Computed values

We ran r2SCAN meta-GGA on the Mössbauer signal from 119Sn nuclei in Sn2CaBa2 (space group C2/m) and found that its mean IS (vs. CaSnO3 or SnO2) is 1.92 mm/s.